Cs₂AgScF₆ in Fm3̄m
functional: PBE0
cell volume: 744.4 Å³
number of atoms in the cell: 40

cotunnite-type SnCl₂
functional: BEEF-vdW
cell volume (Z = 4): 372.6 Å³

In₂AlGaS₆ in P1
functional: DFT-r2SCAN
unit cell volume: 241.7 Å³
number of atoms in the cell: 10

KMnTe2 in I-4m2
functional: DFT-PBE
cell volume (Z = 2): 268.9 Å³